When As1 P2 Zr4 (#63) is calculated with r2SCAN meta-GGA, the states at the Fermi level is 0.58 per eV per atom.
When Ca2 Fe1 O4 (#64) is calculated with r2SCAN+U, the states at the Fermi level is 0.066 per eV per atom.
When In3 Zn11 (#71) is calculated with r2SCAN meta-GGA, the states at the Fermi level is 0.33 per eV per atom.
We ran r2SCAN meta-GGA on Al1 Mn1 Ru1 W1 (#216) and found that its states at the Fermi level is 0.14 per eV per atom.